DFT results

Formula & Space group & System & Method & Remark & Result \\
\hline
Cd$_2$Zn$_2$SSe$_3$ & P3m1 & - & r2SCAN+D3(BJ) & - & directional harmonic mean hole mass ⟨1/m$_h$*⟩⁻¹ 0.369 m0 \\
(100)-oriented KNH$_2$SO$_3$ surface & Pbcm & O termination above S & DFT (r2SCAN) & - & energy of occupied surface states above the valence band maximum 0.40 eV; depth of empty surface states below the conduction band minimum 0.24 eV; direction-averaged surface stress (tensile positive) 0.0 N/m \\
BaPb/a-ZrO$_2$ gate stack & - & - & DFT (r2SCAN) & a learned potential made the glass; this method failed a lab check: effective work function on HfO₂ & effective work function 3.56 eV \\
CsCuC$_2$ & P4/mmm & - & DFT (PBEsol) & - & min. optical phonon freq. at Γ (imag. as negative) 27.47 cm^-1 \\
K$_2$ZrF$_6$ & C2/c & - & DFT (r2SCAN) & - & Fröhlich coupling constant α for electrons 16.8; effective longitudinal optical phonon frequency 44 meV \\
YCuTe$_2$ & P3m1 & - & r2SCAN+rVV10 & - & mean vibrational wavenumber of the Y sublattice 131 cm^-1; mean vibrational wavenumber of the Cu sublattice 119 cm^-1; mean vibrational wavenumber of the Te sublattice 111 cm^-1 \\
BeZrTe & Cmmm & - & r2SCAN+rVV10 & - & mean imaginary part of the interband dielectric function from 800 to 2500 nm 8.5 \\
KNaLa$_2$V$_2$O$_8$ & P4mm & helium interstitial & SCAN & in a cell of 28 atoms & He–host binding energy for a single guest atom -0.33 eV; effective volume of one added helium atom 5.8 Å³ \\
Na$_3$Tm$_2$InSe$_6$ & C2/m & vacant indium site, in the growth that favours it most & r2SCAN+rVV10 with HSE06 band edges & further charges may be stable & E$_f$(q = +3, E$_F$ = E$_{VBM}$) 1.00 eV; E$_f$(q = +2, E$_F$ = E$_{VBM}$) 1.19 eV; E$_f$(q = +1, E$_F$ = E$_{VBM}$) 1.43 eV; E$_f$(q = -1, E$_F$ = E$_{VBM}$) 3.34 eV; E$_f$(q = -2, E$_F$ = E$_{VBM}$) 3.89 eV; E$_f$(q = -3, E$_F$ = E$_{VBM}$) 5.12 eV \\
NbNiRuPt & Pmmm & - & DFT (r2SCAN) & - & d ln M/d ln V 2.39; inverse volume compressibility 261 GPa \\
GaO & Immm & +4.5% biaxial strain in the (001) plane & PET-OMat-S (machine-learned potential) & - & atomic volume 15 Å^3/atom \\
TiNiZn$_2$ & F$\bar{4}$3m & - & DFT (r2SCAN) & - & imaginary part of the interband dielectric function at 3 eV 13; imaginary part of the interband dielectric function at 5 eV 9.3 \\
Ti$_6$Co$_5$ & Cmmm & - & r2SCAN + SOC & - & spin magnetization μ₀M 0.19 T \\
La3CuSiS7 & P63 & V on Cu's site, in the growth that favours it most & r2SCAN with HSE06 band edges & further charges may be stable & E$_f$(q = +4, E$_F$ = E$_{VBM}$) -1.82 eV; E$_f$(q = +3, E$_F$ = E$_{VBM}$) -2.09 eV; E$_f$(q = +2, E$_F$ = E$_{VBM}$) -1.92 eV; E$_f$(q = +1, E$_F$ = E$_{VBM}$) -0.85 eV \\
MgZrMn$_4$ & F$\bar{4}$3m & - & DFT (r2SCAN) & - & bare conduction-electron plasma energy E$_p$ 1.94 eV; energy of the lowest-lying plasmon 14.75 eV; −ε′/ε″ (633 nm) 0.31; solar absorptivity of the opaque material 39 %; T$_{lum}$ (film thickness 10 nm) 24 %; mean imaginary part of the interband dielectric function from 800 to 2500 nm 48 \\
TiNbV4 & F-43m & - & DFT (PBEsol) & - & min. optical phonon freq. at Γ (imag. as negative) 147.6 cm^-1 \\